{"compound": "MoO2Sc", "space_group": "C2/c, monoclinic", "method": "r2SCAN+U", "cell volume (Z = 4) [Å³]": 223.7}
{"compound": "La3S3Sc2Se3Y", "space_group": "Cm, monoclinic", "method": "HSE06", "cell volume (Z = 2) [Å³]": 554.5}